Simulation summary

r²SCAN gives the (110) surface of rock-salt NaCl (Fm-3m) (ending in half a plane of NaCl over NaCl) an empty surface states below conduction bottom of 0.10 eV and a tensile surface stress averaged over directions of 0.2 N/m.
r²SCAN+U predicts that a NaLaNiWO6(001) slab (P21/m) (terminated by a half layer of Na2O2 over WO2) has an empty surface states below conduction bottom of 0.38 eV and a tensile surface stress averaged over directions of 1.2 N/m.
r²SCAN gives a CdCN2(11-20) slab (R-3m) (terminated by CdCN2 over CdCN2) an empty surface states below conduction bottom of 0.22 eV and a tensile surface stress averaged over directions of 0.6 N/m.
r²SCAN+U predicts that a SrNi2(PO4)2(010) slab (P-1) (terminated by NiO over O, O, P and O) has an empty surface states below conduction bottom of 0.57 eV and a tensile surface stress averaged over directions of 0.9 N/m.
r²SCAN predicts that a Pd3(AsO4)2(011) slab (P-1) (terminated by Pd over 2 O) has an empty surface states below conduction bottom of 0.63 eV and a tensile surface stress averaged over directions of 0.0 N/m.